Simulation summary

r2SCAN+U run on Cl8 Cs1 Mn2 Pu1 (space group #148) finished: sizes of spin moments (with spin-orbit coupling, Mn) = 4.27 μB, sizes of spin moments (with spin-orbit coupling, Pu) = 4.59 μB, net spin moment (with spin-orbit coupling) = 14.85 μB per formula unit
r²SCAN run on Cr1 Ir1 Ti2 (space group #123) finished: sizes of spin moments (with spin-orbit coupling, Ti) = 0.36 μB, sizes of spin moments (with spin-orbit coupling, Cr) = 1.62 μB, net spin moment (with spin-orbit coupling) = 0.87 μB per formula unit
r²SCAN run on Bi1 Nb6 S8 (space group #147) finished: sizes of spin moments (with spin-orbit coupling, Bi) = 0.00 μB
r2SCAN+U run on Cr1 O6 Rb1 Re1 (space group #5) finished: sizes of spin moments (with spin-orbit coupling, Cr) = 1.69 μB, net spin moment (with spin-orbit coupling) = 2.00 μB per formula unit
r²SCAN run on Ir2 Mn1 Ta1 (space group #139) finished: sizes of spin moments (with spin-orbit coupling, Mn) = 3.87 μB
r2SCAN+U run on K2UI4Br2 (space group C2/m) finished: sizes of spin moments (with spin-orbit coupling, U) = 1.88 μB
r²SCAN run on Sr2AgIrO6 (space group P-1) finished: sizes of spin moments (with spin-orbit coupling, Ag) = 0.28 μB, sizes of spin moments (with spin-orbit coupling, Ir) = 0.94 μB
r2SCAN+rVV10 run on Gd2 Ge1 I2 (space group #164) finished: sizes of spin moments (with spin-orbit coupling, Gd) = 7.03 μB
r²SCAN run on K1 Np1 O5 Sr2 (space group #71) finished: sizes of spin moments (with spin-orbit coupling, Np) = 1.66 μB
r2SCAN+rVV10 run on Mn2 Te4 Zn1 (space group #227) finished: sizes of spin moments (with spin-orbit coupling, Mn) = 4.10 μB, net spin moment (with spin-orbit coupling) = 8.05 μB per formula unit
r2SCAN+U run on Ba3 Hf2 O9 U1 (space group #164) finished: sizes of spin moments (with spin-orbit coupling, U) = 1.55 μB, net spin moment (with spin-orbit coupling) = 1.91 μB per formula unit
r2SCAN+rVV10 run on As1 Eu2 Rb2 Sb1 (space group #99) finished: sizes of spin moments (with spin-orbit coupling, Eu) = 6.84 μB, net spin moment (with spin-orbit coupling) = 13.96 μB per formula unit